{"formula": "Ca3SiO5", "sg": "#215", "xc": "r2SCAN meta-GGA", "calculated band gap [eV]": 3.97}
{"formula": "YSeO3F", "sg": "#11", "xc": "HSE06 hybrid DFT", "calculated band gap [eV]": 5.62}